When FePtNi2 (I-4m2) is calculated with r2SCAN+rVV10, the cell volume V is 96.88 Å³ and the number of formula units Z is 2. When ZnSnF6 (R-3) is calculated with PBEsol, the cell volume V (hexagonal axes, 24 atoms) is 329.1 Å³. We ran HSE06 on NaBaAgGeS4 (I-4) and found that its cell volume is 392.4 Å³ and its number of formula units Z is 2. We ran PBEsol on ScCu3AuSn (R3m) and found that its unit cell volume (hexagonal axes, 18 atoms) is 281.3 Å³. We ran HISS on Cd6InSb (I4/mmm) and found that its unit cell volume (16 atoms) is 383.0 Å³ and its volume per atom is 23.94 Å³. We ran PET-OMAD-S+D3(BJ) (machine-learned potential) on Al2TaVO8 (I-4) and found that its cell volume V (24 atoms) is 222.3 Å³. When V2Se (P4/nmm) is calculated with rVV10, the cell volume is 98.42 Å³ and the number of atoms in the cell is 6. When Cd5ZnSe3Te3 (Cm) is calculated with SevenNet-l3i5 (machine-learned potential), the unit cell volume is 767.1 Å³ and the number of atoms in the cell is 24. When sulvanite-type Cu3NbS4 is calculated with r2SCAN+rVV10, the volume of the unit cell (8 atoms) is 161.0 Å³. When LaTiSi (P4/nmm) is calculated with PET-OMAD-S (machine-learned potential), the volume of the conventional unit cell (Z = 2) is 132.3 Å³. When CaBi2SnO6 (R3) is calculated with PBEsol, the volume of the unit cell (hexagonal axes, Z = 3) is 439.8 Å³. We ran PBE on rocksalt HfN and found that its volume of the unit cell is 94.35 Å³ and its number of formula units Z is 4.